DFT results

[PET-MAD-S 1.6 (machine-learned potential)] KTlO2 [No. 164]: volume of the unit cell (Z = 1) = 63.92 Å³
[EAM (force field)] Zr6Co4AgAu [I4/mmm]: volume of the unit cell = 424.8 Å³, number of formula units Z = 2
[DFT-PBE] MnRu2Te [No. 225]: volume of the unit cell = 247.7 Å³, number of atoms in the cell = 16
[DFT (r2SCAN)] ThFe2 [No. 227]: volume of the unit cell (Z = 8) = 417.4 Å³
[HSE06+D3] AgCu2AsS4 [No. 82]: volume of the unit cell = 303.0 Å³, number of formula units Z = 2
[hybrid DFT (HSE06)] MgInSc2Ni [No. 63]: volume of the unit cell (20 atoms) = 396.6 Å³, volume per atom = 19.83 Å³
[hybrid DFT (HSE06)] Hf2Ti2N4SO [No. 38]: volume of the unit cell (Z = 2) = 337.1 Å³
[SOGGA] CaPt2GaSn [No. 129]: volume of the unit cell (Z = 2) = 197.7 Å³
[DFT (r2SCAN)] Ba2CeTaO6 [Fm-3m]: volume of the unit cell = 645.6 Å³, number of atoms in the cell = 40
[rev-vdW-DF2] LiMgPtAs [No. 216]: volume of the unit cell = 248.0 Å³, number of atoms in the cell = 16
[r2SCANh] Sc15In16AsO48 [No. 146]: volume of the unit cell (hexagonal axes) = 2918 Å³, number of formula units Z = 3
[DFT (r2SCAN)] GaAlAs2 [No. 8]: volume of the unit cell = 548.0 Å³, number of atoms in the cell = 24, volume per atom = 22.83 Å³
[EAM (force field)] Pd5PtCu2 [No. 139]: volume of the unit cell = 225.2 Å³, number of atoms in the cell = 16
[DFT (r2SCAN)] Ta3Os [Pm-3n]: volume of the unit cell (8 atoms) = 136.1 Å³
[PET-OMat-S (machine-learned potential)] mu-Nb6Co7 [R-3m]: volume of the unit cell (hexagonal axes, 39 atoms) = 536.9 Å³
[PET-MAD-S 1.6 (machine-learned potential)] Cd5Se4Te [R3m]: volume of the unit cell (hexagonal axes) = 901.9 Å³, number of formula units Z = 3